Computed values

r²SCAN+rVV10 shifted to the HSE06 gap run on NbTl2Br4Cl2 (space group C2/m, monoclinic) finished: refractive index at 589 nm (at 7° from c) = 2.07, refractive index at 589 nm (at 43° from a) = 2.30, refractive index at 589 nm (at 41° from b) = 2.33
r²SCAN run on In7Pd3 (space group Im-3m, cubic) finished: shear modulus = 44.0 GPa, Young's modulus = 113 GPa, Poisson ratio = 0.28, density = 8.69 g/cm³, hydrostatic bulk modulus = 86.3 GPa, universal anisotropy index = 0.10
r²SCAN run on AlInAu (space group P4/nmm, tetragonal) finished: colour CIELAB (L*) = 75, colour CIELAB (a*) = 2, colour CIELAB (b*) = -15, colour CIELAB (C*) = 15
r²SCAN run on Ca2NiP2 (space group C2/m) finished: elastic constant (C11) = 130 GPa, elastic constant (C12) = 35.3 GPa, elastic constant (C13) = 56.4 GPa, elastic constant (C22) = 169 GPa, elastic constant (C23) = 38.7 GPa, elastic constant (C33) = 125 GPa
r²SCAN+rVV10 run on SnPb2GeS5 (space group Cmc2_1, orthorhombic) finished: electrons per atom (filled shells, Pb 6s) = 1.9, band centre from the Fermi level (filled shells, Pb 6s) = -7.39 eV, electrons per atom (filled shells, Pb 6p) = 1.5, electrons per atom (filled shells, Sn 5s) = 1.8, band centre from the Fermi level (filled shells, Sn 5s) = -5.32 eV, electrons per atom (filled shells, Sn 5p) = 1.7
PBEsol run on GaIn2La3 (space group P-3m1, trigonal) finished: bulk modulus = 55 GPa
PBEsol+DMFT run on TaNi3 (space group Pm-3m) finished: largest lasting moment of a d shell in the paramagnet = 0.103 μB, largest instantaneous moment of a d shell = 1.050 μB, mass enhancement of the quasiparticles = 1.178
r²SCAN run on GaMg3La4 (space group P4/mmm, tetragonal) finished: unscreened plasma energy of free electrons = 2.48 eV, least unscreened plasma energy over polarisations = 1.85 eV, lowest plasmon = 10.59 eV, plasmonic quality −ε1/ε2 at 633 nm = 0.35, sunlight absorbed by an opaque piece = 39 %, daylight through a 10 nm film = 25 %
r²SCAN run on InGa2N2Sb (space group Cm, monoclinic) finished: volume = 17.2 Å³/atom
WC run on AuCu3-type Sn3Y (space group Pm-3m, cubic) (remark: doubtful) finished: density of states within about 0.2 eV of the Fermi level = 0.488 states/eV per atom, mean Fermi velocity = 7.159 10⁵ m/s
r²SCAN+U+rVV10 run on Na6MnI2Br6 (space group Fm-3m) finished: electrons per atom (filled shells, Mn 3d) = 5.2, band centre from the valence band top (filled shells, Mn 3d) = -3.02 eV, electrons per atom (filled shells, I 5p) = 5.7, band centre from the valence band top (filled shells, I 5p) = -1.31 eV, electrons per atom (filled shells, Br 4p) = 5.7, band centre from the valence band top (filled shells, Br 4p) = -1.55 eV
r²SCAN run on Al8Cu4Mg (space group I4/mmm, tetragonal) finished: reflectance (450 nm) = 78 %, reflectance (550 nm) = 75 %, reflectance (633 nm) = 72 %, reflectance (650 nm) = 72 %
r²SCAN+U+rVV10 run on CoRb2CsCl5 (space group I4/mcm, tetragonal) finished: nearest neighbours (Co–Cl) = 2.27 Å, nearest neighbours (Rb–Cl) = 3.24 Å, nearest neighbours (Cs–Cl) = 3.56 Å
PBEsol run on Ti6Na2O13 (space group C2/m, monoclinic) finished: lattice constant a = 15.071 Å, lattice constant b = 3.727 Å, lattice constant c = 9.168 Å, cell angle β = 98.99 degrees
r²SCAN run on SrPtCu2 (space group R3m) finished: width of hyperbolic range = 0.00 eV, mean interband ε2 from 800 to 2500 nm = 17
r²SCAN+rVV10 run on Li2SnSe3 (space group Cc) finished: electron mass (at 10° from the normal to the ab plane) = 0.24 m_e, electron mass (at 10° from a) = 0.44 m_e, electron mass (along b) = 0.64 m_e
r²SCAN+rVV10 run on SiSe3 (space group P2_1/c, monoclinic) finished: density = 3.97 g/cm³, energy above competing phases = 33 meV/atom, cohesive energy = 3.58 eV/atom
r²SCAN run on LiRaLaTeO6 (space group F-43m) finished: electron density of states mass = 12 m_e, effective density of conduction states at 300 K = 1.1e+21 per cm³, distance to the next conduction band = 0.00 eV, hole mass = 2.8 m_e, hole density of states mass = 11 m_e, effective density of valence states at 300 K = 9.2e+20 per cm³
HSE06 run on AlGaO3(010) (space group Pna2_1, orthorhombic), outermost layer 2 O, subsurface Ga, from the bulk band edges finished: surface electron affinity = 3.66 eV
r²SCAN+rVV10 run on Ce2LaCs3Te6 (space group C2/m, monoclinic) finished: magnetic moment = 0.00 μB/atom
r²SCAN with HSE06 band edges run on MoDyO4Cl (space group C2/m, monoclinic), substitutional Mg on the Dy site, at the chemical potential limit most favorable to the defect finished: formation energy with Fermi level at valence band top (charge +1) = 1.85 eV, formation energy with Fermi level at valence band top (charge 0) = 2.20 eV, formation energy with Fermi level at valence band top (charge -1) = 3.33 eV
LDA run on ordered In0.5Al0.5P (space group I-42d, tetragonal), -1.5% (001) biaxial strain finished: volume = 21.9 Å³/atom
HSE06 run on Al3PdY3Si2 (space group P-62m, hexagonal) finished: lowest optical phonon at the zone centre (negative if imaginary) = 121.5 cm⁻¹
r²SCAN run on Ta2HfSb (space group Cmcm, orthorhombic) finished: theoretical band gap = 0.00 eV